{"compound": "C16H22Fe3N2O20P4", "space_group": "P-1, triclinic", "method": "r2SCAN+rVV10", "volume magnetization μ_0M [T]": 0.066, "spin polarisation P(E_F) [%]": 2}
{"compound": "LaIr2Zn9", "space_group": "I41/amd, tetragonal", "method": "DFT-r2SCAN", "C_abs/V of a small sphere in water (400–700 nm) [μm²/μm³]": 17, "C_abs/V of a small sphere in water (700–1350 nm) [μm²/μm³]": 4.4}